MACE-MPA-0 (machine-learned potential) run on Co₂MgNb (Fm3̄m) finished: volume of the unit cell (Z = 4) = 222.4 Å³, volume per atom = 13.90 Å³
PBEsol run on Ge5Si3 (P3m1) finished: unit cell volume = 348.4 Å³, number of atoms in the cell = 16
PBEsol run on Zr3Mo3Si2 (R32) finished: cell volume V (hexagonal axes, 24 atoms) = 398.6 Å³
r2SCAN+D3(BJ) run on scandium thiophosphate (P1̄) finished: volume of the conventional unit cell (12 atoms) = 260.8 Å³
r2SCAN run on GaNi₉Sn₂ (P4/mmm) finished: conventional cell volume (Z = 1) = 144.8 Å³
MACE-MPA-0 (machine-learned potential) run on Ir₃O₈Si (Immm) finished: unit cell volume (Z = 2) = 248.8 Å³
PET-OMAD-S (machine-learned potential) run on HfNbCSi (P-3m1) finished: volume of the conventional unit cell = 115.6 Å³, number of formula units Z = 2
r2SCAN run on Ga₅O₁₂Sc₃ (Ia3̄d) finished: conventional cell volume (Z = 8) = 1706 Å³
r2SCAN run on Mg2BeC (R3m) finished: unit cell volume (hexagonal axes, Z = 3) = 153.5 Å³, volume per atom = 12.79 Å³
r2SCAN+rVV10 run on HRb₃Te (Pm3̄m) finished: cell volume = 170.4 Å³, number of atoms in the cell = 5
r2SCAN run on FeMgTe₂ (P3̄m1) finished: volume of the unit cell = 98.24 Å³, number of formula units Z = 1
r2SCAN run on CaO₆SrV₂ (Pmc2₁) finished: cell volume V = 220.6 Å³, number of formula units Z = 2
vdW-DF3-opt1 run on AlCoInRh (F4̄3m) finished: cell volume (16 atoms) = 225.0 Å³, volume per atom = 14.06 Å³
PBEsol run on cubic barium chloride finished: conventional cell volume = 380.3 Å³, number of formula units Z = 4, volume per atom = 31.69 Å³
r2SCAN run on titanium nitride (P6̄2m) finished: conventional cell volume = 62.78 Å³, number of formula units Z = 3
Stillinger-Weber (force field) run on CdS₂Zn (P3m1) finished: volume of the conventional unit cell = 177.2 Å³, number of formula units Z = 2
r2SCAN run on Pb3STe2 (P-3m1) finished: unit cell volume (Z = 1) = 191.5 Å³
PBEsol run on cubic perovskite cesium cadmium bromide finished: unit cell volume = 164.9 Å³, number of formula units Z = 1, volume per atom = 32.98 Å³
PBE run on LiGa2SbO6 (R3) finished: unit cell volume (hexagonal axes, Z = 3) = 315.3 Å³
MACE-MPA-0 (machine-learned potential) run on AuBr₃ClRb₂ (Amm2) finished: volume of the conventional unit cell = 550.3 Å³, number of formula units Z = 2
r2SCAN+rVV10 run on AgCoHf₄ (P4/mmm) finished: unit cell volume = 113.4 Å³, number of formula units Z = 1
GFN1-xTB (tight binding) run on B2NP (Amm2) finished: unit-cell volume (24 atoms) = 292.8 Å³, volume per atom = 12.20 Å³
r2SCAN run on TaTi2W3Al2 (C2) finished: volume of the unit cell (Z = 2) = 255.7 Å³
r2SCAN run on As₂O₅Sn (Pbcn) finished: conventional cell volume = 443.2 Å³, number of atoms in the cell = 32